MgIn2Te4 (I-4), gap: HSE06, wavelength: 589, thickness: 500 | r²SCAN+rVV10 | calculated Kane energy parameter of the lowest vertical band-to-band transition 6.98 eV
shannonite (dilead oxide carbonate), gap: HSE06, wavelength: 589, thickness: 500 | r²SCAN+rVV10 | calculated Kane energy parameter of the lowest vertical band-to-band transition 0.52 eV
MgCdSn2P4 (Pc) | r2SCAN | calculated Kane energy parameter of the lowest vertical band-to-band transition 3.40 eV | calculated offset of the absorption edge above E_g 0.11 eV
KB5C (No. 62) | r²SCAN+rVV10 | calculated Kane energy parameter of the lowest vertical band-to-band transition 0.14 eV
Na3SBr (Pm-3m), gap: HSE06, wavelength: 589, thickness: 500 | r2SCAN | calculated Kane energy parameter of the lowest vertical band-to-band transition 5.11 eV
BaCu2O2 (I41/amd) | r2SCAN | calculated Kane energy parameter of the lowest vertical band-to-band transition 0.00 eV
Be2TaN3 (P-3m1) | r2SCAN | calculated Kane energy parameter of the lowest vertical band-to-band transition 0.65 eV
alpha-zirconium nitride iodide | r²SCAN+D4 | calculated Kane energy parameter of the lowest vertical band-to-band transition 0.55 eV | calculated offset of the absorption edge above E_g 0.24 eV
Na4HgP2 (R-3m) | r²SCAN+rVV10 | calculated Kane energy parameter of the lowest vertical band-to-band transition 0.00 eV
NaMg4GaP4 (C2/m), gap: HSE06, wavelength: 589, thickness: 500 | r2SCAN | calculated Kane energy parameter of the lowest vertical band-to-band transition 0.30 eV
cubic K2SiH6 (Fm-3m) | r2SCAN | calculated Kane energy parameter of the lowest vertical band-to-band transition 0.00 eV | calculated offset of the absorption edge above E_g 1.40 eV
MgBe2P2 (magnesium beryllium phosphide) (No. 164) | r2SCAN | calculated Kane energy parameter of the lowest vertical band-to-band transition 0.00 eV
KSr3SiCl3 (No. 221) | r²SCAN+rVV10 | calculated Kane energy parameter of the lowest vertical band-to-band transition 1.14 eV | calculated offset of the absorption edge above E_g 0.02 eV
CaYAgS3 (calcium yttrium silver sulfide) (No. 160) | r2SCAN | calculated Kane energy parameter of the lowest vertical band-to-band transition 0.00 eV
Br2ClF (No. 11) | r²SCAN+rVV10 | calculated Kane energy parameter of the lowest vertical band-to-band transition 0.01 eV